Calculated properties

DFT-r2SCAN run on VZnAl2 (P4/mmm) finished: hull distance = 45 meV per atom, energy of cohesion = 3.55 eV atom⁻¹, electronic density of states at the Fermi level N(EF) = 0.34 per eV per atom, bare Sommerfeld coefficient = 3.20 mJ/(mol K²), ρ_calc = 4.90 g/cc
r²SCAN+rVV10 run on CrGeOS (R3m) finished: hull distance = 426 meV per atom, energy of cohesion = 4.34 eV atom⁻¹, electronic density of states at the Fermi level N(EF) = 0.30 per eV per atom, bare Sommerfeld coefficient = 2.84 mJ/(mol K²), ρ_calc = 4.76 g/cc